{"formula": "monoclinic AgAuO2 (silver gold oxide)", "sg": "No. 14", "case": "Sr replacing Ag", "xc": "DD-RSH-CAM", "transition level above valence band (+1/0) [eV]": 2.21, "transition level below conduction band (+1/0) [eV]": 0.08}
{"formula": "monoclinic CaGaF5 (calcium gallium fluoride)", "sg": "No. 15", "xc": "r2SCAN", "mean electron effective mass [m_e]": 0.61}
{"formula": "HfTaB4", "sg": "Immm", "xc": "r2SCAN", "mean Bader charge (Hf) [e]": 1.70, "mean Bader charge (Ta) [e]": 1.48, "mean Bader charge (B) [e]": -0.80}
{"formula": "Hf3ZrO", "sg": "Cm", "xc": "r2SCAN", "nearest neighbours (Hf–O) [Å]": 2.20, "nearest neighbours (Zr–O) [Å]": 2.28, "nearest neighbours (Hf–Zr) [Å]": 3.15}
{"formula": "trigonal SrAg2S2 (strontium silver sulfide)", "sg": "No. 164", "xc": "HSE06", "calculated band gap [eV]": 1.85}
{"formula": "rhombohedral Mg2ScCr3S8 (magnesium scandium chromium sulfide)", "sg": "No. 166", "xc": "r2SCAN+rVV10", "calculated band gap [eV]": 1.86}
{"formula": "tetragonal YCuBC", "sg": "No. 129", "xc": "r2SCAN", "volume [Å³/atom]": 12.6}
{"formula": "tetragonal Ca-Y-In compound CaYIn2", "sg": "No. 123", "xc": "r2SCAN", "electrons per atom (filled shells, Y 4d)": 2.1, "band centre from the Fermi level (filled shells, Y 4d) [eV]": -1.98, "electrons per atom (filled shells, In 5s)": 1.3, "band centre from the Fermi level (filled shells, In 5s) [eV]": -5.59, "electrons per atom (filled shells, In 5p)": 2.5, "band centre from the Fermi level (filled shells, In 5p) [eV]": -1.89}
{"formula": "fülöppite Pb3Sb8S15", "xc": "r2SCAN+rVV10, averaged at 300 K", "mean hole mass [mₑ]": 1.44}
{"formula": "orthorhombic LiCa7Ge3H3", "sg": "No. 62", "case": "Ca vacancy, position 8d, fractional coordinates 0.09, 0.11, 0.94, growth limit with the lowest E_form for this defect", "xc": "r2SCAN with HSE06 band edges", "remark": "further charges may be stable", "formation energy with Fermi level in mid gap [eV]": 1.08}
{"formula": "monoclinic Na2RuBr6 (sodium ruthenium bromide)", "sg": "No. 14", "xc": "r2SCAN+rVV10", "hole mass (at 18° from a) [m_e]": 3.1, "hole mass (at 18° from the normal to the ab plane) [m_e]": 13}
{"formula": "orthorhombic BaYNiS3 (barium yttrium nickel sulfide)", "sg": "No. 63", "xc": "r2SCAN", "field gradient Vzz (Ba) [×10²¹ V/m²]": -3.49, "field gradient's asymmetry (Ba)": 0.51, "quadrupole coupling size (Ba) [MHz]": 19.9, "highest NQR line (Ba) [MHz]": 10.4, "field gradient Vzz (Y) [×10²¹ V/m²]": 2.16, "field gradient's asymmetry (Y)": 0.57}